BaBOF3 (P21/c), holes by HSE06 + SOC (remark: The holes are so heavy that they may hop rather than move in bands, which the calculation assumes) => S at carrier concentration 1e+18 cm⁻³ and T = 900 K 831 uV/K, S at carrier concentration 1e+19 cm⁻³ and T = 900 K 632 uV/K, S at carrier concentration 1e+20 cm⁻³ and T = 900 K 434 uV/K, S at carrier concentration 1e+21 cm⁻³ and T = 900 K 237 uV/K
Ta3LaSr2O11 (#71), holes in the valence band by HSE06 + SOC => S at carrier concentration 1e+18 cm⁻³ and T = 900 K 782 uV/K, S at carrier concentration 1e+19 cm⁻³ and T = 900 K 584 uV/K, S at carrier concentration 1e+20 cm⁻³ and T = 900 K 387 uV/K, S at carrier concentration 1e+21 cm⁻³ and T = 900 K 201 uV/K
monoclinic gallium sesquisulfide (#9), holes in the valence band by r2SCAN + SOC => S at carrier concentration 1e+18 cm⁻³ and T = 900 K 747 uV/K, S at carrier concentration 1e+19 cm⁻³ and T = 900 K 548 uV/K, S at carrier concentration 1e+20 cm⁻³ and T = 900 K 351 uV/K, S at carrier concentration 1e+21 cm⁻³ and T = 900 K 158 uV/K
AuInS (P21/c), holes by HSE06 + SOC => S at carrier concentration 1e+18 cm⁻³ and T = 900 K 696 uV/K, S at carrier concentration 1e+19 cm⁻³ and T = 900 K 500 uV/K, S at carrier concentration 1e+20 cm⁻³ and T = 900 K 306 uV/K, S at carrier concentration 1e+21 cm⁻³ and T = 900 K 131 uV/K